Calculated properties

| Crystal | Symmetry | Method | Result |
|---|---|---|---|
| tetragonal lanthanum oxychloride | P4/nmm, no. 129 | r2SCAN+D3 | conventional cell volume 116.2 Å³; number of atoms in the cell 6 |
| hexagonal Hf$_{2}$GeN | P6$_{3}$/mmc, no. 194 | r2SCAN meta-GGA | cell volume 121.4 Å³; number of formula units Z 2; volume per atom 15.18 Å³ |
| trigonal Ta$_{2}$ZrCN$_{2}$ | P3m1, no. 156 | PET-MAD-S 1.6 (machine-learned potential) | cell volume 68.39 Å³; number of atoms in the cell 6 |
| Ce2YbUO6 | P21/c | r2SCAN+U | cell volume V (20 atoms) 310.6 Å³ |
| 1T-platinum diselenide | P$\bar{3}$m1, no. 164 | PBE+D3(BJ) | volume of the conventional unit cell (3 atoms) 59.30 Å³; volume per atom 19.77 Å³ |
| monoclinic IrNiSi$_{2}$ | Pm, no. 6 | MACE-MPA-0 (machine-learned potential) | volume of the conventional unit cell 214.5 Å³; number of atoms in the cell 16; volume per atom 13.41 Å³ |
| orthorhombic Na$_{3}$Al$_{2}$(PO$_{4}$)$_{2}$F$_{3}$ | Cmc2$_{1}$, no. 36 | r2SCAN meta-GGA | cell volume V 799.2 Å³; number of atoms in the cell 72 |
| tetragonal Zn$_{2}$InAl$_{2}$ | I4/mmm, no. 139 | HISS | cell volume 185.7 Å³; number of formula units Z 2; volume per atom 18.57 Å³ |
| tetragonal Tl$_{3}$MnCl$_{5}$ | I4/mcm, no. 140 | GGA-PBEsol | unit cell volume 980.6 Å³; number of formula units Z 4; volume per atom 27.24 Å³ |
| Cs4Au4Se2TeS | Imm2 | HSE06 hybrid DFT | cell volume 940.3 Å³; number of atoms in the cell 24 |
| rhombohedral CdSiBr$_{6}$ | R$\bar{3}$, no. 148 | optB88-vdW | unit-cell volume (hexagonal axes) 651.0 Å³; number of formula units Z 3; volume per atom 27.13 Å³ |
| Ca2ZnSi3 | Fmmm | r2SCAN meta-GGA | cell volume 992.2 Å³; number of formula units Z 8; volume per atom 20.67 Å³ |
| InTi4N3 | P-6m2 | r2SCAN meta-GGA | cell volume 94.88 Å³; number of atoms in the cell 8 |
| Sn4GeTe5 | I4 | r2SCAN meta-GGA | unit cell volume 632.7 Å³; number of formula units Z 2 |
| Sc6Al2CO | Fm-3m | GGA-PBEsol | cell volume V (40 atoms) 681.4 Å³; volume per atom 17.03 Å³ |
| hexagonal Y$_{3}$InAs$_{2}$Te$_{2}$ | P6$_{3}$/mmc, no. 194 | r2SCAN meta-GGA | conventional cell volume (Z = 2) 458.6 Å³; volume per atom 28.66 Å³ |